Simulation summary

Ti₀.₃Cu₀.₂Ni₀.₂Nb₀.₁₅Zr₀.₁₅ metallic glass | r2SCAN (remark: a learned potential made the glass; not converged) | thermoelectric power (TEP) at 300 K: 0.1 uV/K
Ni₀.₆₆B₀.₁₅P₀.₁₁Si₀.₀₈ metallic glass | r2SCAN (remark: a learned potential made the glass; not converged) | thermoelectric power (TEP) at 300 K: 2.8 uV/K
tungsten-carbon metallic glass (70 at.% W and 30 at.% C) | r2SCAN (remark: a learned potential made the glass; not converged) | thermoelectric power (TEP) at 300 K: 0.2 uV/K